Simulation summary

PtVS3Se in No. 156, ferromagnetic order by RPA@PBEsol (remark: doubtful: it includes the strain energy of another functional's geometry) -> formation energy -0.66 eV per atom
ordered PbS0.5Se0.5 in No. 156 by PET-MAD-S 1.6 (machine-learned potential) -> formation energy -0.56 eV per atom
2H-LiNbSe2 in P63/mmc by r²SCAN+rVV10 -> formation energy -1.25 eV per atom
K3Cr2NpS6 in C2/m by r2SCAN -> formation energy -1.44 eV per atom
La3Y3Al22 in Cm by r2SCAN -> formation energy -0.39 eV per atom
Pb2NiCoZr2 in No. 115 by r²SCAN+rVV10 -> formation energy -0.36 eV per atom
C12H19NO3 in No. 1 by r²SCAN+rVV10 -> formation energy -0.29 eV per atom
Zr5Sn3O in P63/mcm by r2SCAN -> formation energy -1.14 eV per atom
Ru2VHf in No. 225 by r2SCAN -> formation energy -0.50 eV per atom
GaSc4SeS2 in No. 10 by vdW-DF2 -> formation energy -1.51 eV per atom
Ir2ScHf in No. 221 by HSE06 (remark: doubtful: it includes the strain energy of another functional's geometry) -> formation energy -1.11 eV per atom
NiCuRb2Cl6 in No. 164 by WC (remark: doubtful: it includes the strain energy of another functional's geometry) -> formation energy -1.18 eV per atom
Fe4PtAl5 in P4/mmm by r2SCAN -> formation energy -0.36 eV per atom
Al8Cr in No. 139 by r2SCAN -> formation energy -0.03 eV per atom
MnFe6Ni7 in P4/mmm by r2SCAN (remark: doubtful: it includes the strain energy of another functional's geometry) -> formation energy -0.07 eV per atom
GaLaSe2 in No. 8 by PET-OMat-S (machine-learned potential) -> formation energy -1.41 eV per atom